DFT results

Calculations on Th in Fm-3m, No. 225 with r²SCAN+SOC yield a cell volume of 129.2 Å³ and a number of atoms in the cell of 4.